Simulation summary

r²SCAN run on Ag₄In₂Mg₃ (space group P3̄m1, #164) finished: elastic constant (C11) = 132 GPa, elastic constant (C12) = 50.2 GPa, elastic constant (C13) = 36.5 GPa, elastic constant (C33) = 145 GPa, elastic constant (C44) = 24.5 GPa, elastic constant (C14) = -24.1 GPa
r²SCAN run on AlAuZr₆ (space group P4/mmm, #123) finished: field gradient Vzz (Al) = -0.30 ×10²¹ V/m², field gradient's asymmetry (Al) = 0.00, quadrupole coupling size (Al) = 1.06 MHz, highest NQR line (Al) = 0.317 MHz
r2SCAN+U and HSE06 run on weberite F₇InNa₂Ni finished: electronic permittivity = 2.09, ionic permittivity = 4.72, refractive index = 1.45, birefringence = 0.014, reflectance below the gap = 0.033, electronic polarisability = 8.89 Å³ per formula unit
r²SCAN run on B₂CdO₅Sr (space group C2/c, #15) finished: elastic constant (C46) = 2.1 GPa